Simulation summary

SrBaF4 (space group I41/amd, No. 141)
functional: r2SCAN
nearest neighbours (Sr–F): 2.54 Å
nearest neighbours (Ba–F): 2.65 Å

FeZnRbCs5O5 (space group Cm, No. 8)
functional: HSE06
sizes of the largest moments within atomic spheres (Fe): 3.29 μB
sizes of the largest moments within atomic spheres (O): 0.14 μB